First-principles data

formula; symmetry; theory; result
In₄NPSb₂; P3m1; GGA-PBEsol; cell volume (8 atoms) 214.2 Å³
potassium gold antimonide K₂AuSb; Cmcm; PET-OMAD-S (machine-learned potential); cell volume (Z = 4) 522.2 Å³
intermetallic CaPt₅Ga₂; Immm; r²SCAN; cell volume (16 atoms) 276.2 Å³
intermetallic Ti₂PtNi; P2₁/m; PET-OMat-S (machine-learned potential); "cell volume 116.8 Å³; number of atoms in the cell 8"
Al₄As₂NP; P4̄2m; mBEEF; "cell volume 146.4 Å³; number of atoms in the cell 8"
Al₂Cu₂IrPtTi₂; P4̄m2; r²SCAN; "cell volume (Z = 1) 112.9 Å³; volume per atom 14.11 Å³"
zinc tin oxide ZnSnO₃; Amm2; vdW-DF-cx; "cell volume 167.2 Å³; number of atoms in the cell 10; volume per atom 16.72 Å³"
C₂NbSi; P3m1; GGA-PBE; cell volume (Z = 2) 98.61 Å³
intermetallic LiRhAl₂; Fm3̄m; r²SCAN+rVV10; cell volume (16 atoms) 214.1 Å³
Ga₂NP; P3m1; r²SCAN+rVV10; "cell volume 123.7 Å³; number of atoms in the cell 8"
gadolinium chromium oxide Gd₃CrO₆; R3̄; r²SCAN+U; "cell volume (hexagonal axes, Z = 6) 839.4 Å³; volume per atom 13.99 Å³"
B₇P₇Si₂; R3m; r²SCAN; "cell volume (hexagonal axes) 605.8 Å³; number of atoms in the cell 48"